According to PBEsol, TiAgAl2 [P4/mmm] has a θ_D^el of 401.2 K.
At the r2SCAN+U level, YPu3O8 [R-3m] shows a net spin magnetisation including spin-orbit coupling of 10.57 μB per formula unit.
According to r2SCAN+U, Mg6ZnCrO8 [P4/mmm] has a net magnetization of 0.00 μB/atom.
At the HSE06 level, Zr in place of Co at the interface of CoSi2(111) on Si(111), type B (1.95×10¹⁴ per cm²) (remark: another sort of site lies lower; a lone dopant may differ; an idealized interface; the same calculation in r2SCAN failed its lab check) shows a Schottky barrier height for electrons, φ_Bn of 0.71 eV and a valence-band Schottky barrier of 0.45 eV.
At the r2SCAN with HSE06 band edges level, an yttrium monoselenide contact on 4H-SiC(000-1) (remark: this method failed its lab check) shows an n-type SBH of 2.63 eV and a p-type SBH of 0.51 eV.
According to optB88-vdW, Ti2ScN [R-3m] (with the lattice vectors of Ti2GaN) has an electronic DOS in a window of about ±0.2 eV centered on the Fermi energy of 0.952 states/eV per atom and an average v_F of 2.402 10⁵ m/s.
According to r2SCAN, BaLaAl [Cmcm] has an intraband plasma frequency of 1.69 eV, a root-mean-square Fermi velocity of 2.35 ×10⁵ m/s, an electrical resistivity times electron MFP of 47.4 ×10⁻¹⁶ Ω m², a minimum plasma energy ħω_p of 0.57 eV, an ω_p,max of 2.21 eV and a ρ_0λ along the best axis of 28.9 ×10⁻¹⁶ Ω m².
At the SevenNet-l3i5 (machine-learned potential) level, CaPt2Al [P4/mmm] shows a ΔE_f of -0.97 eV per atom.